{"compound": "Mg₃VO₄", "space_group": "Pm3̄m", "system": "temperature: 300", "method": "Boltzmann equation in PET-OMat, on a structure that the potential relaxed and DFT didn't", "remark": "without scattering by spins", "lattice contribution to the thermal conductivity along b at 300 K (Boltzmann transport, ML interatomic potential) [W m-1 K-1]": 26.89, "lattice thermal conductivity along [001] at 300 K obtained by solving the BTE with MLIP force constants [W m-1 K-1]": 26.89}